Simulation summary

lead zirconate in Amm2, no. 38, migration of the oxygen vacancy, ion charge: -2, path: the easiest that leads in all three directions by r²SCAN on a learned potential's paths => energy barrier for 3D migration 0.52 eV
SrPt2Ag3 in P6/mmm, no. 191 by SevenNet-l3i5 (machine-learned potential) (remark: without LO-TO splitting) => maximum zone-center phonon frequency (no LO-TO splitting) 191 cm-1
ZrMn6Sn4Ge2 in P6/mmm, no. 191 by r2SCAN => N_4d(E_F) of Zr in states/(eV·Zr atom) 0.79, N_3d(E_F) of Mn in states/(eV·Mn atom) 1.17, N_5s(E_F) of Sn in states/(eV·Sn atom) 0.038, N_5p(E_F) of Sn in states/(eV·Sn atom) 0.32, N_4s(E_F) of Ge in states/(eV·Ge atom) 0.025, N_4p(E_F) of Ge in states/(eV·Ge atom) 0.23
InGaZnO4 in P2/m, Li on Zn's site next to N on O's site, an ordered alloy by HSE06 => E_b for Li_Zn¹⁻ + N_O⁰ ⇌ (Li_Zn–N_O)¹⁻ (positive means attraction) 0.04 eV, E_b for Li_Zn¹⁻ + N_O¹⁻ ⇌ (Li_Zn–N_O)²⁻ (positive means attraction) -0.70 eV
C9H11N3O2 in Cc, no. 9 by r²SCAN+rVV10 => energy above the ground-state hull 320 meV per atom, cohesive energy (E_coh) 4.69 eV/atom, D_calc 1.43 g/cm3
Co2MnGe0.25Sn0.75 in Fm-3m, random alloy by r2SCAN => V/N 13 Å³ per atom
YBiO2I2 in P4mm, no. 99, +3% equibiaxial strain in (001), other strain components zero by rVV10 => lowest optical-branch frequency at the BZ center (negative for an imaginary mode) 26.97 cm-1
BaAl4 in I4/mmm, no. 139 by r2SCAN => D_calc 3.45 g/cm3, cohesive energy (E_coh) 3.56 eV/atom, N(E_F) 0.232 per eV per atom [experiment: density 3.54 g/cm³ (X-ray density)]
HgPtTe in F-43m, no. 216 by r²SCAN+rVV10 => B_0 104 GPa
Sn3As4 in P-43m, no. 215 by HSE06 + spin-orbit coupling => thermoelectric power of the undoped crystal at 600 K with density-of-states scattering -848 μV/K, thermoelectric power of the undoped crystal at 900 K with density-of-states scattering -554 μV/K
BaGeC2 in Cmcm, no. 63 by r2SCAN => B_0 66 GPa
ZrTi2Pd in P4/mmm, no. 123 by r2SCAN => interband contribution to ε_2 at 0.5 eV 96, interband contribution to ε_2 at 0.75 eV 71, interband contribution to ε_2 at 1 eV 42, interband contribution to ε_2 at 1.25 eV 38, interband contribution to ε_2 at 1.5 eV 36, interband contribution to ε_2 at 2 eV 21
Ca2GaGeAs in P21/m, no. 11 by r²SCAN+rVV10 => CIELAB lightness 69, a* (CIELAB colour) 3, color parameter b* -2, chroma (C*_ab) 4
Ta4AlC3 MAX phase by r2SCAN => enthalpy of formation -0.6 eV/atom
KBaPO4 in Pnma, electrons by r²SCAN + spin-orbit coupling => maximum power factor divided by relaxation time at 300 K 2.9 ×10¹⁰ W/(m K² s), maximum power factor divided by relaxation time at 600 K 8.0 ×10¹⁰ W/(m K² s), maximum power factor divided by relaxation time at 900 K 14 ×10¹⁰ W/(m K² s)
CsAgHfF6 in P312, no. 149 by HSE06 (remark: doubtful: two programs disagree under PBEsol) => c-axis lattice parameter 6.116 Å
HfNb6Sn6 in P6/mmm, no. 191 by r2SCAN => smallest niobium–niobium separation d_min 2.86 Å, shortest Nb–Sn distance 2.89 Å, shortest Hf–Sn distance 3.05 Å
Y3Fe2Al3O12 garnet by r²SCAN+U (remark: without LO-TO splitting) => maximum zone-center phonon frequency (no LO-TO splitting) 836 cm-1
CrPd3Au4 in Immm, no. 71 by r2SCAN => Fermi-level density of states g(E_F) in the presence of SOC 0.44 per eV per atom
Ca3Si2 in P4/mbm, no. 127 by r2SCAN => B_0 45 GPa
Ba2GaSb2 in C2/m, no. 12 by r²SCAN+rVV10 => enthalpy of formation -1.0 eV/atom
C20H19Br in Pc by r²SCAN+rVV10 => energy above the ground-state hull 152 meV per atom, cohesive energy (E_coh) 5.01 eV/atom, D_calc 1.52 g/cm3
AsSe2 in C2, no. 5 by r²SCAN+rVV10 => calculated offset of the lowest direct gap above the band gap E_g in a free-standing single layer 0.15 eV, single-layer E_vac − E_VBM (E_vac − E_F for a metal) 5.47 eV, work function difference ΔΦ between the two faces of a free-standing layer 0.00 eV, calculated band gap increase from bulk to freestanding monolayer 0.73 eV, areal magnetization of an isolated monolayer 0 μB per nm²
Hf2ZnGe in P21/m by r2SCAN => Fermi-level density of states g(E_F) in the presence of SOC 0.48 per eV per atom
La11Ni4Ag9 in Cmmm by r2SCAN => shortest La–Ni distance 2.84 Å, shortest Ni–Ag distance 2.98 Å, shortest La–Ag distance 3.20 Å
silver antimony sulfide in Fdd2, no. 43 by r2SCAN => r2SCAN E_g w/o SOC 0.82 eV [experiment: AgSbS2 (phase not stated): band gap 1.73 eV]
Ca2Ir4GeAs3 in P-4m2, no. 115 by r2SCAN => free-carrier plasma frequency 3.68 eV, rms electron group velocity at E_F 5.57 ×10⁵ m/s, λ × ρ_0 21.0 ×10⁻¹⁶ Ω m², minimum unscreened plasma frequency 2.03 eV, largest principal plasma frequency 4.27 eV, ρλ product along the best axis 15.5 ×10⁻¹⁶ Ω m²
SrPtAuSn2 in P4/nmm, no. 129 by HSE06 (remark: doubtful: it includes the strain energy of another functional's geometry) => enthalpy of formation -0.7 eV/atom
La2GeTe in R3m, no. 160 by r²SCAN shifted to the HSE06 gap + spin-orbit coupling => calculated onset–gap separation (E_onset − E_gap) 0.00 eV, direct absorption edge (α = 10 μm⁻¹) 0.91 eV, direct contribution to the absorption coefficient at 589 nm 25 per μm, maximum theoretical PV efficiency for a 0.5-micrometer-thick absorber (direct absorption only) 3.0 %
V2CrRu in P4/mmm by r2SCAN => real part of the dielectric constant at a wavelength of 633 nm 21, imaginary permittivity ε″ at 633 nm 37
La3Ni2B2N3 in I4/mmm, no. 139 by r2SCAN => TCR at 300 K 0.42 % per K, 77 K resistivity 2.8 μΩ cm, 300 K resistivity of a 8 nm line along the most conductive of the three axes 34 μΩ cm, current-weighted electron mean free path at 300 K 5.7 nm, transport relaxation time τ_tr (Drude model, 300 K) 9.7 fs, Wiedemann–Franz electronic thermal conductivity at 300 K 26 W m⁻¹ K⁻¹
Ba3Sr, (001) film, about 14 Å thick ({110} on the underlying cubic axes), with La for the outermost Ba by PBEsol => electron work function 2.8 eV